β-divanadium pentoxide in P21/m, Si_V, site 2e at 0.2 0.25 0.4
functional: r2SCAN+rVV10 with HSE06 band edges
no. of unpaired e⁻ (charge +2): 1
no. of unpaired e⁻ (charge +1): 0.00
no. of unpaired e⁻ (charge -1): 0.00

hexagonal Ti3YB8 in P6/mmm
functional: r2SCAN
mean atomic volume: 9.4 A^3/atom

MgSe2 in P63/mmc
functional: r2SCAN+rVV10
mean atomic volume: 24.5 A^3/atom

SnO in Pbcm, holes
functional: r2SCAN + SOC
maximum PF/τ at room temperature: 23 ×10¹⁰ W/(m K² s)
maximum PF/τ at 600 K: 51 ×10¹⁰ W/(m K² s)
maximum PF/τ at 900 K: 72 ×10¹⁰ W/(m K² s)

GaB4NP4 in R3m
functional: PBEsol
formation energy: -0.11 eV per atom

tetragonal Cu3Pd4Si in I4/mmm
functional: r2SCAN
formation energy: -0.32 eV per atom

Si3N4(10−10) (β-silicon nitride structure)–In(101) interface
functional: r2SCAN+rVV10 with HSE06 band edges
φ_Bn: 2.76 eV

Ge32Sb32Se36 glass (at.%)
functional: r2SCAN+rVV10
remark: a learned potential made the glass
harmonic specific heat at 100 K: 0.202 kJ/(kg K)
harmonic specific heat at 150 K: 0.236 kJ/(kg K)
harmonic specific heat at 200 K: 0.251 kJ/(kg K)
harmonic specific heat at 250 K: 0.259 kJ/(kg K)
harmonic specific heat at room temperature: 0.264 kJ/(kg K)
harmonic specific heat at 400 K: 0.269 kJ/(kg K)